DFT results

BaLa₅Ga₃ (P2₁/m, monoclinic) by r2SCAN → volume of the unit cell (36 atoms) 1157 Å³
Ca₃Mg (Pm3̄m, cubic) by HSE06 → volume of the unit cell 150.7 Å³, number of atoms in the cell 4
anti-K2NiF4-type K₄OBr₂ by r2SCAN → volume of the unit cell (Z = 2) 437.6 Å³
Bi₄O₇ (P1̄, triclinic) by r2SCAN-L → volume of the unit cell 345.2 Å³, number of atoms in the cell 22
AgIn₂Sb (P4/mmm, tetragonal) by PBEsol → volume of the unit cell (4 atoms) 100.3 Å³
PbS (R3m, rhombohedral) by vdW-DF-C09 → volume of the unit cell (hexagonal axes) 560.0 Å³, number of formula units Z 9
Sn(NH₃)IF (P1, triclinic) by rev-vdW-DF2 → volume of the unit cell (7 atoms) 121.5 Å³
LiS (P1̄, triclinic) by r2SCAN → volume of the unit cell 71.53 Å³, number of atoms in the cell 4
MoSeS (P3̄m1, trigonal) by r2SCAN+rVV10 → volume of the unit cell (Z = 2) 117.1 Å³
Hf₇CN₆ (R3̄m, rhombohedral) by PET-OMat-S (machine-learned potential) → volume of the unit cell (hexagonal axes, 42 atoms) 495.2 Å³, volume per atom 11.79 Å³
InAl₂B₂As₅ (Imm2, orthorhombic) by PET-MAD-S 1.6 (machine-learned potential) → volume of the unit cell (Z = 2) 393.5 Å³, volume per atom 19.68 Å³
Ag₂TiS₃ (Cc, monoclinic) by r2SCAN → volume of the unit cell (24 atoms) 544.2 Å³, volume per atom 22.68 Å³
Cs₂PdTeSe (Pmc2₁, orthorhombic) by r2SCAN+D3(BJ) → volume of the unit cell (10 atoms) 346.6 Å³, volume per atom 34.66 Å³
Ca₆ZrS₈ (Fm3̄m, cubic) by PBEsol → volume of the unit cell (Z = 4) 1399 Å³
BiHf₇Zr₈O₃₂ (P4̄2m, tetragonal) by r2SCAN → volume of the unit cell (96 atoms) 1092 Å³
Bi₂AsSeS (C2/m, monoclinic) by r2SCAN → volume of the unit cell 555.0 Å³, number of formula units Z 4
willemite (Zn₂SiO₄) by revPBE → volume of the unit cell (hexagonal axes) 1663 Å³, number of atoms in the cell 126, volume per atom 13.20 Å³
ZnIn₂SeS₃ (P1, triclinic) by r2SCAN+rVV10 → volume of the unit cell 171.1 Å³, number of formula units Z 1
Pt₂Pd₂In (Immm, orthorhombic) by PBEsol → volume of the unit cell (10 atoms) 156.4 Å³
TiOBr (Pmmn, orthorhombic) by revPBE → volume of the unit cell 149.0 Å³, number of atoms in the cell 6
ErBe₁₃ (Fm3̄c, cubic) by r2SCAN → volume of the unit cell 1045 Å³, number of atoms in the cell 112
V₃Pd₆Ni₆Al (P6̄m2, hexagonal) by PBE → volume of the unit cell 209.4 Å³, number of atoms in the cell 16
Ta₂RhZn (P4mm, tetragonal) by r2SCAN → volume of the unit cell 634.0 Å³, number of atoms in the cell 40
GaAl2As3 (P3m1) by r2SCAN → volume of the unit cell 137.6 Å³, number of formula units Z 1, volume per atom 22.93 Å³